| formula | space group | theory | result |
|---|---|---|---|
| Ir2Ni2Ge3Si | Pm | PET-MAD-S 1.6 (machine-learned potential) | cell volume 114.9 Å³; number of formula units Z 1 |
| CaMn2O5 | Pmmn | SevenNet-0 (machine-learned potential) | cell volume 173.4 Å³; number of formula units Z 2 |
| TaPtS3Se | P3m1 | DFT-LDA | cell volume V (Z = 1) 111.4 Å³; volume per atom 18.57 Å³ |
| Ti2NbCN2 | I4/mmm | DFT (r2SCAN) | unit cell volume 121.7 Å³; number of atoms in the cell 12; volume per atom 10.14 Å³ |
| Ru2CuAl6 | Immm | DFT (PBEsol) | unit cell volume 294.3 Å³; number of atoms in the cell 18; volume per atom 16.35 Å³ |
| GaAlBi2 | P-4m2 | DFT (r2SCAN) | volume of the conventional unit cell 128.6 Å³; number of formula units Z 1 |
| Rb3KI4 | Pm-3m | r2SCAN+rVV10 | unit cell volume 379.3 Å³; number of formula units Z 1 |
| BeCuAgGeSe4 | I-4 | BLYP | volume of the unit cell (Z = 2) 382.1 Å³ |